Computed values

## CdPb$_{2}$Se$_{3}$ (Immm)
HSE06 results
unit cell volume: 327.3 Å³
number of atoms in the cell: 12
volume per atom: 27.27 Å³